First-principles data

We ran Boltzmann equation in r2SCAN+rVV10 on ZrSe2 (P-3m1) (temperature: 300) and found that its direction-averaged lattice contribution to the thermal conductivity at 300 K from Boltzmann transport theory at the r2SCAN level is 8.11 W/m·K, its r2SCAN BTE phonon thermal conductivity κ_ph in the direction of poorest heat conduction at 300 K is 2.23 W/m·K, its lattice thermal conductivity anisotropy ratio κ_max/κ_min at 300 K (BTE, r2SCAN) is 4.95, its ⟨Γ/ω⟩ (phonon BTE, r2SCAN, 300 K) is 1.79 % and its fractional contribution of intermode tunnelling to κ_ph at T = 300 K from the phonon Boltzmann equation in r2SCAN is 0.99 %.
We ran r2SCAN+rVV10 on CuGaGeTe4 (I-4) (remark: without LO-TO splitting) and found that its highest optical phonon frequency at Γ is 229 cm^-1.
We ran r²SCAN on BiRhTe (P2₁/c, No. 14) and found that its plasma frequency ω_p is 2.34 eV, its RMS Fermi velocity is 4.76 ×10⁵ m/s, its figure of merit ρ_0λ is 44.3 ×10⁻¹⁶ Ω m², its minimum plasma energy ħω_p is 2.03 eV, its maximum Drude plasma frequency is 2.54 eV and its figure of merit ρλ along the optimal transport axis is 38.5 ×10⁻¹⁶ Ω m².
We ran r2SCAN+U on LuCuO3 (C2/m) and found that its volume per atom is 11.8 Å³/atom.
When Li₂PuPd₂P₂ (R3̄m, No. 166) is calculated with r²SCAN, the calculated VBM–CBM gap is 0.00 eV.
We ran r²SCAN on TaFeAl2 (Pnma) and found that its E_form is -0.33 eV atom⁻¹.
When Mg3TaPt12 (P4/mmm) is calculated with r²SCAN, the reflectivity at 450 nm is 62 %, the reflectivity at 550 nm is 66 %, the reflectivity at 633 nm is 65 % and the reflectivity at 650 nm is 64 %.
When Zn₂In₂S₅ (R3m, No. 160) is calculated with r2SCAN+rVV10 and r2SCAN (remark: signs depend on the cell's orientation), the piezoelectric stress coefficient e15 is -0.11 C m⁻², the piezoelectric stress coefficient e22 is -0.03 C m⁻², the piezoelectric stress coefficient e31 is -0.20 C m⁻² and the piezoelectric stress coefficient e33 is -1.10 C m⁻².
We ran HSE on Cs₂MgSiTe₄ (I4̄2m, No. 121) and found that its calculated VBM–CBM gap is 2.35 eV.
We ran r2SCAN+U on Na2LiCrF6 (P21/c) and found that its shortest Cr–F bond length is 1.91 Å, its shortest Li–F bond length is 2.01 Å and its shortest Na–F bond length is 2.27 Å.
We ran r2SCAN+rVV10 on RbPbPmCl₆ (P3̄1c, No. 163) (remark: 4f levels left out) and found that its energy above the convex hull is 75 meV/atom and its ρ is 3.48 g/cc.
When Ta on Hf's site next to a vacancy of O in HfZrO4 (Pc) (an ordered alloy) is calculated with HSE (remark: some electrons of Ta_Hf–v_O(-5) may be the host's own; Ta_Hf–v_O(-5) may not be converged; some electrons of Ta_Hf(-3) may be the host's own), the E_bind (Ta_Hf⁻³ + V_O⁻² -> (Ta_Hf-V_O)⁻⁵, energy released on pairing) is 0.59 eV.